First-principles data

Compound	Symmetry	Case	Method	Result
B2 TlTb	-	-	r2SCAN	states at the Fermi level per eV per atom of its element (Tb 5d) 0.99; states at the Fermi level per eV per atom of its element (Tl 6s) 0.055; states at the Fermi level per eV per atom of its element (Tl 6p) 0.26
Pt4Cu	#87	(001) biaxial strain, ε = +0.8%	r2SCAN	volume 14.7 Å³ per atom
ordered Hg0.5Zn0.5Te	#31	-	r²SCAN + spin-orbit coupling	valence spin splitting 0.00 meV; conduction spin splitting 5 meV; conduction spin splitting coefficient α 0.59 eV Å
MnMoV4	#123	-	r2SCAN	work of adhesion to MgO(001) by r2SCAN 2.13 J/m²; wetting ratio with MgO(001) by r2SCAN 0.41